First-principles data

Task: estimate the r2SCAN result for Mg2C3 in Pnnm.
Answer: mean linear thermal expansion (100 K) 1.8 ppm/K, mean linear thermal expansion (200 K) 5.9 ppm/K, mean linear thermal expansion (300 K) 8.0 ppm/K, mean linear thermal expansion (400 K) 9.0 ppm/K, mean linear thermal expansion (500 K) 9.6 ppm/K and mean linear thermal expansion (700 K) 10.2 ppm/K

Task: estimate the r2SCAN result for Sc₅Ge₃ in P6₃/mcm.
Answer: mean linear thermal expansion (100 K) 6.6 ppm/K, mean linear thermal expansion (200 K) 9.8 ppm/K, mean linear thermal expansion (300 K) 10.7 ppm/K, mean linear thermal expansion (400 K) 11.1 ppm/K, mean linear thermal expansion (500 K) 11.3 ppm/K and mean linear thermal expansion (700 K) 11.6 ppm/K

Q: What does r2SCAN give for ordered ZnSe₀.₅S₀.₅ in P3m1?
A: The mean linear thermal expansion (1000 K) is 8.6 ppm/K and the mean linear thermal expansion (1300 K) is 8.6 ppm/K.

Task: estimate the r2SCAN result for ScNiGa2 in Cmcm.
Answer: mean linear thermal expansion (100 K) 7.8 ppm/K, mean linear thermal expansion (200 K) 11.4 ppm/K, mean linear thermal expansion (300 K) 12.4 ppm/K, mean linear thermal expansion (400 K) 12.8 ppm/K, mean linear thermal expansion (500 K) 13.0 ppm/K and mean linear thermal expansion (700 K) 13.1 ppm/K

Task: estimate the r²SCAN+rVV10 result for YBi₂Cu₂O₄Se₂ in I4/mmm.
Answer: mean linear thermal expansion (1000 K) 13.5 ppm/K and mean linear thermal expansion (1300 K) 13.5 ppm/K

Q: What does r²SCAN+rVV10 give for ordered Hg₀.₁₂₅Cd₀.₈₇₅Te in F-43m?
A: The mean linear thermal expansion (100 K) is 2.3 ppm/K, the mean linear thermal expansion (200 K) is 4.2 ppm/K, the mean linear thermal expansion (300 K) is 4.6 ppm/K, the mean linear thermal expansion (400 K) is 4.7 ppm/K, the mean linear thermal expansion (500 K) is 4.8 ppm/K and the mean linear thermal expansion (700 K) is 4.9 ppm/K.

Task: estimate the r2SCAN result for BaCuTe2O7 in Ama2.
Answer: mean linear thermal expansion (100 K) 5.6 ppm/K, mean linear thermal expansion (200 K) 8.5 ppm/K, mean linear thermal expansion (300 K) 9.9 ppm/K, mean linear thermal expansion (400 K) 10.6 ppm/K, mean linear thermal expansion (500 K) 11.0 ppm/K and mean linear thermal expansion (700 K) 11.4 ppm/K

Task: estimate the r2SCAN result for GaNbO4 in C2/m.
Answer: mean linear thermal expansion (200 K) 2.8 ppm/K, mean linear thermal expansion (300 K) 4.0 ppm/K, mean linear thermal expansion (400 K) 4.6 ppm/K, mean linear thermal expansion (500 K) 5.0 ppm/K, mean linear thermal expansion (700 K) 5.4 ppm/K and mean linear thermal expansion (1000 K) 5.6 ppm/K

Task: estimate the r2SCAN result for IrO2 in P42/mnm.
Answer: mean linear thermal expansion (1000 K) 5.5 ppm/K and mean linear thermal expansion (1300 K) 5.7 ppm/K

Task: estimate the r2SCAN result for La3CoAlS7 in P63.
Answer: mean linear thermal expansion (1000 K) 10.4 ppm/K and mean linear thermal expansion (1300 K) 10.4 ppm/K

Task: estimate the r2SCAN result for L12 Ni₃Cu.
Answer: mean linear thermal expansion (100 K) 6.7 ppm/K, mean linear thermal expansion (200 K) 10.9 ppm/K, mean linear thermal expansion (300 K) 12.1 ppm/K, mean linear thermal expansion (400 K) 12.6 ppm/K, mean linear thermal expansion (500 K) 12.9 ppm/K and mean linear thermal expansion (700 K) 13.3 ppm/K

Task: estimate the r2SCAN result for Ca2SnO4 in Pbam.
Answer: mean linear thermal expansion (1000 K) 11.6 ppm/K and mean linear thermal expansion (1300 K) 11.7 ppm/K

Task: estimate the r²SCAN+rVV10 result for LaAuSb in P63/mmc.
Answer: mean linear thermal expansion (1000 K) 13.0 ppm/K

Q: What does r2SCAN give for Rb3P6N11 in P4132?
A: The mean linear thermal expansion (1000 K) is 8.1 ppm/K and the mean linear thermal expansion (1300 K) is 8.2 ppm/K.

Q: What does r2SCAN give for Ir₃Ge₇ in Im-3m?
A: The mean linear thermal expansion (100 K) is 6.0 ppm/K, the mean linear thermal expansion (200 K) is 8.7 ppm/K, the mean linear thermal expansion (300 K) is 9.4 ppm/K, the mean linear thermal expansion (400 K) is 9.7 ppm/K, the mean linear thermal expansion (500 K) is 9.9 ppm/K and the mean linear thermal expansion (700 K) is 10.1 ppm/K.